First-principles data

Compound, Symmetry, Functional, Remark, ν of the most intense IR absorption [cm-1]
MgO₅Sn₂, #63, r²SCAN, with a line 88% as strong at 602 cm⁻¹, 412